Compound; Space group; Method; Result
Fe6NiPt12; R-3; r²SCAN; "energy above hull 55 meV/atom; cohesive energy 5.56 eV/atom; states at Fermi level 0.78 per eV per atom; unenhanced Sommerfeld coefficient 34.8 mJ/(mol K²); density 16.69 g/cm³; formation energy with spin-orbit coupling -0.240 eV/atom"
ordered YIr2Ge1.5Si0.5; P-4m2; r²SCAN; "energy above hull 29 meV/atom; cohesive energy 6.20 eV/atom; states at Fermi level 0.47 per eV per atom; unenhanced Sommerfeld coefficient 5.50 mJ/(mol K²); density 11.35 g/cm³; formation energy with spin-orbit coupling -0.885 eV/atom"
YMgGa3; Cmcm; r²SCAN; "energy above hull 6 meV/atom; cohesive energy 3.40 eV/atom; states at Fermi level 0.37 per eV per atom; unenhanced Sommerfeld coefficient 4.30 mJ/(mol K²); density 5.21 g/cm³"
GdCoGa5; P4/mmm; r²SCAN; "energy above hull 0.0 meV/atom; cohesive energy 3.71 eV/atom; states at Fermi level 0.27 per eV per atom; unenhanced Sommerfeld coefficient 4.41 mJ/(mol K²); density 7.83 g/cm³"
Ti9ZnIn2; P4/mmm; r²SCAN; "energy above hull 18 meV/atom; cohesive energy 4.19 eV/atom; states at Fermi level 0.61 per eV per atom; unenhanced Sommerfeld coefficient 17.3 mJ/(mol K²); density 5.58 g/cm³"
Ba2CeMg2Bi4; C2/m; r²SCAN+rVV10; "energy above hull 10 meV/atom; cohesive energy 3.44 eV/atom; states at Fermi level 0.17 per eV per atom; unenhanced Sommerfeld coefficient 3.69 mJ/(mol K²); density 6.92 g/cm³; formation energy with spin-orbit coupling -0.916 eV/atom"
UFe6Ga6; Immm; r²SCAN; "energy above hull 23 meV/atom; cohesive energy 4.08 eV/atom; states at Fermi level 0.62 per eV per atom; unenhanced Sommerfeld coefficient 19.1 mJ/(mol K²); density 8.84 g/cm³; formation energy with spin-orbit coupling -0.203 eV/atom"
CaCoAs2; P4/nmm; r²SCAN; "energy above hull 58 meV/atom; cohesive energy 3.83 eV/atom; states at Fermi level 0.45 per eV per atom; unenhanced Sommerfeld coefficient 4.24 mJ/(mol K²); density 5.43 g/cm³"
Nb2Ni3Ga; Fmmm; r²SCAN; "energy above hull 56 meV/atom; cohesive energy 5.24 eV/atom; states at Fermi level 0.56 per eV per atom; unenhanced Sommerfeld coefficient 7.92 mJ/(mol K²); density 8.95 g/cm³"
SrPd3Tl2; P6/mmm; r²SCAN; "energy above hull 23 meV/atom; cohesive energy 3.51 eV/atom; states at Fermi level 0.24 per eV per atom; unenhanced Sommerfeld coefficient 3.36 mJ/(mol K²); density 10.3 g/cm³; formation energy with spin-orbit coupling -0.483 eV/atom"
La8Ga2Al; Immm; r²SCAN; "energy above hull 76 meV/atom; cohesive energy 3.99 eV/atom; states at Fermi level 1.06 per eV per atom; unenhanced Sommerfeld coefficient 27.5 mJ/(mol K²); density 6.28 g/cm³"
In2Ga4Bi; P2/m; r²SCAN; "energy above hull 141 meV/atom; cohesive energy 2.52 eV/atom; states at Fermi level 0.40 per eV per atom; unenhanced Sommerfeld coefficient 6.58 mJ/(mol K²); density 7.32 g/cm³; formation energy with spin-orbit coupling 0.119 eV/atom"
Zr4PdPt; Cmmm; r²SCAN; "energy above hull 15 meV/atom; cohesive energy 6.07 eV/atom; states at Fermi level 0.49 per eV per atom; unenhanced Sommerfeld coefficient 6.96 mJ/(mol K²); density 9.24 g/cm³; formation energy with spin-orbit coupling -0.637 eV/atom"
TbPd2Ga; Pnma; r²SCAN; "energy above hull 0.0 meV/atom; states at Fermi level 0.52 per eV per atom; unenhanced Sommerfeld coefficient 4.92 mJ/(mol K²); density 10.07 g/cm³"
Cs2Ce4Cu4S9; C2/m; r²SCAN; "energy above hull 35 meV/atom; cohesive energy 4.76 eV/atom; states at Fermi level 0.20 per eV per atom; unenhanced Sommerfeld coefficient 8.9 mJ/(mol K²); density 4.83 g/cm³"
Tl4SeS2; Cmcm; r²SCAN+rVV10; "energy above hull 19 meV/atom; cohesive energy 2.97 eV/atom; states at Fermi level 0.02 per eV per atom; unenhanced Sommerfeld coefficient 0.35 mJ/(mol K²); density 7.77 g/cm³; formation energy with spin-orbit coupling -0.303 eV/atom"
Na4Sc3US8; R-3m; r²SCAN; "energy above hull 19 meV/atom; cohesive energy 4.78 eV/atom; states at Fermi level 0.09 per eV per atom; unenhanced Sommerfeld coefficient 3.4 mJ/(mol K²); density 3.56 g/cm³; formation energy with spin-orbit coupling -1.931 eV/atom"
Ti10Sn7; P-31m; r²SCAN; "energy above hull 1 meV/atom; cohesive energy 4.49 eV/atom; states at Fermi level 0.61 per eV per atom; unenhanced Sommerfeld coefficient 24.6 mJ/(mol K²); density 6.68 g/cm³; formation energy with spin-orbit coupling -0.392 eV/atom"
Cu2RuCl6; R-3; r²SCAN+rVV10; "energy above hull 16 meV/atom; cohesive energy 3.30 eV/atom; states at Fermi level 0.52 per eV per atom; unenhanced Sommerfeld coefficient 11.16 mJ/(mol K²); density 3.95 g/cm³"
Co6ZnGa5; Cmmm; r²SCAN; "energy above hull 4 meV/atom; cohesive energy 3.83 eV/atom; states at Fermi level 0.25 per eV per atom; unenhanced Sommerfeld coefficient 7.2 mJ/(mol K²); density 9.11 g/cm³"
Ti2CoNi; P4/mmm; r²SCAN; "energy above hull 47 meV/atom; cohesive energy 5.04 eV/atom; states at Fermi level 0.81 per eV per atom; unenhanced Sommerfeld coefficient 7.60 mJ/(mol K²); density 6.63 g/cm³"
Nb2VSb; Ama2; r²SCAN; "energy above hull 46 meV/atom; cohesive energy 5.31 eV/atom; states at Fermi level 0.39 per eV per atom; unenhanced Sommerfeld coefficient 3.72 mJ/(mol K²); density 8.60 g/cm³; formation energy with spin-orbit coupling -0.288 eV/atom"
La2CuSn3; Fmmm; r²SCAN; "energy above hull 27 meV/atom; cohesive energy 4.29 eV/atom; states at Fermi level 0.36 per eV per atom; unenhanced Sommerfeld coefficient 5.16 mJ/(mol K²); density 7.04 g/cm³; formation energy with spin-orbit coupling -0.700 eV/atom"
Au4In; Imma; r²SCAN; "energy above hull 18 meV/atom; cohesive energy 3.31 eV/atom; states at Fermi level 0.26 per eV per atom; unenhanced Sommerfeld coefficient 3.05 mJ/(mol K²); density 16.14 g/cm³; formation energy with spin-orbit coupling -0.095 eV/atom"
Sr4Rh; Cmce; r²SCAN+rVV10; "energy above hull 6 meV/atom; cohesive energy 2.86 eV/atom; states at Fermi level 0.69 per eV per atom; unenhanced Sommerfeld coefficient 8.15 mJ/(mol K²); density 3.43 g/cm³"
MgZr2Zn2; Cmmm; r²SCAN; "energy above hull 51 meV/atom; cohesive energy 3.41 eV/atom; states at Fermi level 0.72 per eV per atom; unenhanced Sommerfeld coefficient 8.45 mJ/(mol K²); density 5.86 g/cm³"
ErFe4Ge2; Pnnm; r²SCAN; "energy above hull 34 meV/atom; states at Fermi level 0.45 per eV per atom; unenhanced Sommerfeld coefficient 7.35 mJ/(mol K²); density 8.57 g/cm³; net moment without 4f moments 9.71 μB per formula unit"
AlHf4S8; F-43m; r²SCAN; "energy above hull 34 meV/atom; cohesive energy 5.69 eV/atom; states at Fermi level 0.32 per eV per atom; unenhanced Sommerfeld coefficient 9.8 mJ/(mol K²); density 6.10 g/cm³; formation energy with spin-orbit coupling -1.638 eV/atom"
Ba2AgRuO6; Pmmn; r²SCAN; "energy above hull 50 meV/atom; cohesive energy 4.76 eV/atom; states at Fermi level 0.31 per eV per atom; unenhanced Sommerfeld coefficient 7.3 mJ/(mol K²); density 6.75 g/cm³"
Mn2Fe5Al; I4/mmm; r²SCAN; "energy above hull 59 meV/atom; cohesive energy 4.22 eV/atom; states at Fermi level 0.40 per eV per atom; unenhanced Sommerfeld coefficient 7.44 mJ/(mol K²); density 6.94 g/cm³"
YRuIn3; Pm-3m; r²SCAN; "energy above hull 11 meV/atom; cohesive energy 3.94 eV/atom; states at Fermi level 0.30 per eV per atom; unenhanced Sommerfeld coefficient 3.50 mJ/(mol K²); density 8.35 g/cm³"
Ca5Mg4; I4/mmm; r²SCAN; "energy above hull 77 meV/atom; cohesive energy 1.93 eV/atom; states at Fermi level 0.65 per eV per atom; unenhanced Sommerfeld coefficient 13.68 mJ/(mol K²); density 1.70 g/cm³"